At the r²SCAN+rVV10 level, rhombohedral PtTe3 (R-3m, rhombohedral) shows a median-to-maximum ratio of the plasma frequencies along the three principal axes of 0.94, a solar absorptance of a flat surface of 18 %, a visible light transmittance of a film 10 nm thick of 19 %, a negative of the ratio of the real to the imaginary part of the permittivity at 532 nm of 1.36, a 532 nm reflectivity of 79 % and a polarization-dependent reflectance difference (532 nm) of 2 points.
According to DFT (r2SCAN), tetragonal Nb4W3Mn (P4/mmm, tetragonal) has a density ρ of 12.3 g/cm^3.
According to r²SCAN+U, monoclinic NiPdAu2O4 (C2/m, monoclinic) has a N(EF) of 0.064 per eV per atom.
According to DFT (LDA), orthorhombic Rh2Ru (Immm, orthorhombic) (using the Rh2Ni cell parameters) has a DOS near EF (about ±0.2 eV) of 0.884 states/eV per atom and a ⟨vF⟩ of 5.174 10⁵ m/s.
At the DFT (r2SCAN) level, rhombohedral Na3Ag3As2 (R-3m, rhombohedral) shows a heat of formation of -0.35 eV per atom.
At the DFT (r2SCAN) level, Th2N2S (P-3m1) shows a principal component of the electric field gradient at the thorium site of 10.9 ×10²¹ V/m², an asymmetry parameter η of the Th EFG tensor of 0.00, an unsigned quadrupole coupling constant (QCC) of Th of 823 MHz, a frequency of the uppermost Th NQR line of 247 MHz, a principal component of the electric field gradient at the nitrogen site of -0.50 ×10²¹ V/m² and an asymmetry parameter η of the N EFG tensor of 0.00.
At the hybrid DFT (HSE06) level, an As dopant on an O site (4-fold site) in orthorhombic LaYO3 (Pnma, orthorhombic) (sublattice concentration 1/24) shows an a-axis length of 6.024 Å, a unit-cell parameter b of 8.939 Å, a lattice constant c of 5.919 Å, an average distance from the dopant site to its 4 nearest neighbors of 2.804 Å and a volumetric strain based on volume per atom of 4.993 %.
According to r²SCAN with HSE06 band edges, an Ag3Sb contact on CdS(0001) (remark: this method failed its lab check) has a Schottky barrier Φn of 0.44 eV and a Schottky barrier Φp of 1.72 eV.